DFT results

crystal; space group; functional; remark; result
Sr3SiO; #74; HSE06+SOC; -; "intrinsic Seebeck coefficient at room temperature -28 μV/K; intrinsic Seebeck coefficient at 600 K 7 μV/K; intrinsic Seebeck coefficient at 900 K 15 μV/K"
Cd2As3I; #15; r2SCAN+SOC; The undoped crystal's own electrons and holes change the coefficient by 10 μV/K or more up to 10¹⁸ per cm³ at 900 K, and the second set's often at heavier doping and lower temperature too. Those values hang on the gap, and on giving electrons and holes the same relaxation time. r2SCAN usually makes a gap too narrow. HSE06 gives these bands a gap of 1.44 eV; "intrinsic Seebeck coefficient at 600 K -518 μV/K; intrinsic Seebeck coefficient at 900 K -394 μV/K"
Sc3InS6; R3; r2SCAN+SOC; -; intrinsic Seebeck coefficient at 900 K -214 μV/K
Ga2Ba3O6; #139; r2SCAN+SOC; -; intrinsic Seebeck coefficient at 900 K -499 μV/K
CuSrSbTe3; #11; r2SCAN+SOC; The undoped crystal's own electrons and holes change the coefficient by 10 μV/K or more up to 10¹⁹ per cm³ at 600 K and up to 10²⁰ at 900 K, and the second set's often at heavier doping and lower temperature too. Those values, of which some even have their sign reversed, hang on the gap, and on giving electrons and holes the same relaxation time. r2SCAN usually makes a gap too narrow. HSE06 gives these bands a gap of 0.89 eV; "Seebeck coefficient S of the undoped material at room temperature along the principal axis of lowest conductivity -654 μV/K; Seebeck coefficient S of the undoped material at 600 K along the principal axis of lowest conductivity -316 μV/K; Seebeck coefficient S of the undoped material at 900 K along the principal axis of lowest conductivity -195 μV/K"
Al2SiO; #122; r2SCAN+SOC; The undoped crystal's own electrons and holes change the coefficient by 10 μV/K or more up to 10²⁰ per cm³ at 300 K, up to 10²¹ at 600 K and up to 10²¹ at 900 K, and the second set's often at heavier doping and lower temperature too. Those values hang on the overlap, and on giving electrons and holes the same relaxation time. r2SCAN can close a real gap. HSE06 gives these bands no gap; "intrinsic Seebeck coefficient at room temperature 18 μV/K; intrinsic Seebeck coefficient at 600 K 26 μV/K; intrinsic Seebeck coefficient at 900 K 27 μV/K"
NdTeCl; P4/nmm; r2SCAN+SOC; The undoped crystal's own electrons and holes change the coefficient by 10 μV/K or more up to 10¹⁸ per cm³ at 600 K and up to 10¹⁹ at 900 K, and the second set's often at heavier doping and lower temperature too. Those values hang on the gap, and on giving electrons and holes the same relaxation time. r2SCAN usually makes a gap too narrow. In the DFT code and without spin-orbit coupling, HSE06 gives these bands a gap of 1.00 eV; "intrinsic Seebeck coefficient at room temperature 43 μV/K; intrinsic Seebeck coefficient at 600 K -18 μV/K; intrinsic Seebeck coefficient at 900 K -45 μV/K"
ScSbTe3; #62; r2SCAN+SOC; The undoped crystal's own electrons and holes change the coefficient by 10 μV/K or more up to 10¹⁸ per cm³ at 600 K and up to 10¹⁹ at 900 K, and the second set's often at heavier doping and lower temperature too. Those values hang on the gap, and on giving electrons and holes the same relaxation time. r2SCAN usually makes a gap too narrow. HSE06 gives these bands a gap of 0.95 eV; "intrinsic Seebeck coefficient at 600 K -86 μV/K; intrinsic Seebeck coefficient at 900 K -33 μV/K"
Cu2CdSnSe3S; Cm; r2SCAN+SOC; The undoped crystal's own electrons and holes change the coefficient by 10 μV/K or more up to 10¹⁹ per cm³ at 300 K, up to 10²⁰ at 600 K and up to 10²⁰ at 900 K, and the second set's often at heavier doping and lower temperature too. Those values, of which some even have their sign reversed, hang on the gap, and on giving electrons and holes the same relaxation time. r2SCAN usually makes a gap too narrow. HSE06 gives these bands a gap of 0.71 eV; "Seebeck coefficient along the most conductive principal axis at room temperature without doping -104 μV/K; Seebeck coefficient along the most conductive principal axis at 600 K without doping -78 μV/K; Seebeck coefficient along the most conductive principal axis at 900 K without doping -69 μV/K; thermoelectric power of the undoped crystal along its second-best conducting axis at room temperature -86 μV/K; thermoelectric power of the undoped crystal along its second-best conducting axis at 600 K -52 μV/K; thermoelectric power of the undoped crystal along its second-best conducting axis at 900 K -39 μV/K"
TeSe2; #166; HSE06+SOC; -; "intrinsic Seebeck coefficient at room temperature -242 μV/K; intrinsic Seebeck coefficient at 600 K -108 μV/K; intrinsic Seebeck coefficient at 900 K -61 μV/K"
InAgTeS4; #74; r2SCAN+SOC; The undoped crystal's own electrons and holes change the coefficient by 10 μV/K or more up to 10¹⁸ per cm³ at 600 K and up to 10¹⁹ at 900 K, and the second set's often at heavier doping and lower temperature too. Those values, of which some even have their sign reversed, hang on the gap, and on giving electrons and holes the same relaxation time. r2SCAN usually makes a gap too narrow. HSE06 gives these bands a gap of 1.16 eV; "thermopower S (undoped, a direction, 600 K) -413 μV/K; thermopower S (undoped, a direction, 900 K) -261 μV/K; undoped b-axis Seebeck coefficient at 600 K -504 μV/K; undoped b-axis Seebeck coefficient at 900 K -374 μV/K; intrinsic Seebeck coefficient along the c axis at 600 K -479 μV/K; intrinsic Seebeck coefficient along the c axis at 900 K -288 μV/K"
Pt3Ge; #140; r2SCAN+SOC; The undoped crystal's own electrons and holes change the coefficient by 10 μV/K or more up to 10²¹ per cm³ at 300 K, up to 10²¹ at 600 K and up to 10²¹ at 900 K, and the second set's often at heavier doping and lower temperature too. Those values hang on the overlap, and on giving electrons and holes the same relaxation time. HSE06 gives these bands no gap; "thermopower S (undoped, a direction, 300 K) 32 μV/K; thermopower S (undoped, a direction, 600 K) 17 μV/K; thermopower S (undoped, a direction, 900 K) 4 μV/K; intrinsic Seebeck coefficient along the c axis at room temperature 48 μV/K; intrinsic Seebeck coefficient along the c axis at 600 K 57 μV/K; intrinsic Seebeck coefficient along the c axis at 900 K 47 μV/K"
InSrAs; #62; r2SCAN+SOC; The undoped crystal's own electrons and holes change the coefficient by 10 μV/K or more up to 10²⁰ per cm³ at 300 K, up to 10²⁰ at 600 K and up to 10²⁰ at 900 K, and the second set's often at heavier doping and lower temperature too. Those values, of which some even have their sign reversed, hang on the overlap, and on giving electrons and holes the same relaxation time. r2SCAN can close a real gap. HSE06 gives these bands no gap; "intrinsic Seebeck coefficient along the c axis at room temperature -57 μV/K; intrinsic Seebeck coefficient along the c axis at 600 K -82 μV/K; intrinsic Seebeck coefficient along the c axis at 900 K -92 μV/K"
2H-CuGaO2; P63/mmc; r2SCAN+SOC; The undoped crystal's own electrons and holes change the coefficient by 10 μV/K or more up to 10¹⁸ per cm³ at 900 K, and the second set's often at heavier doping and lower temperature too. Those values hang on the gap, and on giving electrons and holes the same relaxation time. r2SCAN usually makes a gap too narrow. HSE06 gives these bands a gap of 2.44 eV; "thermopower S (undoped, a direction, 900 K) -282 μV/K; intrinsic Seebeck coefficient along the c axis at 900 K -642 μV/K"
ordered HgTe0.8Se0.2; #160; r2SCAN+SOC; The undoped crystal's own electrons and holes change the coefficient by 10 μV/K or more up to 10¹⁹ per cm³ at 300 K, up to 10²⁰ at 600 K and up to 10²⁰ at 900 K, and the second set's often at heavier doping and lower temperature too. Those values, of which some even have their sign reversed, hang on the overlap, and on giving electrons and holes the same relaxation time. r2SCAN can close a real gap. HSE06 gives these bands no gap; "thermopower S (undoped, a direction, 300 K) 15 μV/K; thermopower S (undoped, a direction, 600 K) -19 μV/K; thermopower S (undoped, a direction, 900 K) -22 μV/K"
In2Sn3S7; P21/m; r2SCAN+SOC; The undoped crystal's own electrons and holes change the coefficient by 10 μV/K or more up to 10¹⁸ per cm³ at 600 K and up to 10¹⁹ at 900 K, and the second set's often at heavier doping and lower temperature too. Those values hang on the gap, and on giving electrons and holes the same relaxation time. r2SCAN usually makes a gap too narrow. HSE06 gives these bands a gap of 1.02 eV; "Seebeck coefficient along the most conductive principal axis at 600 K without doping -54 μV/K; Seebeck coefficient S of the undoped material at 600 K along the principal axis of lowest conductivity -342 μV/K; Seebeck coefficient S of the undoped material at 900 K along the principal axis of lowest conductivity -253 μV/K"